## rock salt barium selenide (Fm-3m)
PET-OMat-S (machine-learned potential) results
volume of the conventional unit cell: 299.1 Å³
number of formula units Z: 4

## ThFe2Si2 (I4/mmm)
PBEsol results
volume of the conventional unit cell (10 atoms): 152.3 Å³

## Mg2C3 (C2/m)
HSEsol results
volume of the conventional unit cell (10 atoms): 106.6 Å³
volume per atom: 10.66 Å³

## TbFe6Sn4Ge2 (P6/mmm)
PBE results
volume of the conventional unit cell (Z = 1): 212.7 Å³
volume per atom: 16.36 Å³

## ordered Mg0.5Zn0.5O (Pmn2_1)
rigid-ion Morse (force field) results
volume of the conventional unit cell (8 atoms): 98.97 Å³

## Sr2Pt3AuSn4 (P-4m2)
r2SCAN results
volume of the conventional unit cell: 236.2 Å³
number of formula units Z: 1

## LiVO2 (I41/amd)
r²SCAN+U results
volume of the conventional unit cell (Z = 8): 285.8 Å³

## HfTa3SiC2 (Cmcm)
PBEsol results
volume of the conventional unit cell: 382.3 Å³
number of atoms in the cell: 28

## Hf3NbRh12 (Im-3m)
PET-MAD-S 1.6 (machine-learned potential) results
volume of the conventional unit cell: 475.6 Å³
number of formula units Z: 2
volume per atom: 14.86 Å³

## Cs2TeF6 (Fm-3m)
PBE results
volume of the conventional unit cell (36 atoms): 881.6 Å³

## Y4Zr4PbSb3 (I4mm)
r2SCAN results
volume of the conventional unit cell (24 atoms): 621.1 Å³

## ordered In0.5Ga0.5As0.5Sb0.5 (Pmm2)
SG4 results
volume of the conventional unit cell: 225.9 Å³
number of atoms in the cell: 8